Crystal, Space group, System, Method, Remark, Result
LaMgPtAl, Amm2, -, r2SCAN, -, size of the Al NMR quadrupolar coupling C_Q 4.74 MHz; highest zero-field quadrupole resonance frequency of the Al nuclei 1.37 MHz
C20H12Ag2O4, C2/c, -, r2SCAN+rVV10, -, 11 component of the elastic stiffness tensor in Voigt notation 11.2 GPa; 12 component of the elastic stiffness tensor in Voigt notation 3.4 GPa; 13 component of the elastic stiffness tensor in Voigt notation 9.7 GPa; 22 component of the elastic stiffness tensor in Voigt notation 137 GPa; 23 component of the elastic stiffness tensor in Voigt notation 13.5 GPa; 33 component of the elastic stiffness tensor in Voigt notation 33.8 GPa
ZnIn2TeSe3, P1, "substitutional Mg on the In site, site at 0.49 0.52 0.0, multiplicity 1, Wyckoff letter a", HSE06, further charges may be stable, (0/-) defect level above the top of the valence band 0.04 eV; (0/-) defect level below the bottom of the conduction band 1.62 eV
Nb4Ni4SiGe3, I4mm, "+1.5% uniaxial strain along [110], other dimensions held", HSE06, -, "density of states within about 0.4 eV of the Fermi energy 0.571 states/eV per atom; E_strained − E_unstrained 2.709 meV/atom; σ (uniaxial, tension positive) 4.080 GPa"